Compound	Space group	Functional	Result
SrCaNBr	R3m	BLYP+D3(BJ)	unit cell volume (hexagonal axes, Z = 3) 260.6 Å³
Sc4PtAg2Ga	R-3m	DFT (PBEsol)	volume of the unit cell (hexagonal axes, Z = 3) 443.7 Å³; volume per atom 18.49 Å³
Hf2AgCd	P4mm	DFT (PBEsol)	unit-cell volume (4 atoms) 79.64 Å³
TaW2Mo3	#139	PET-MAD-S 1.6 (machine-learned potential)	conventional cell volume 387.8 Å³; number of atoms in the cell 24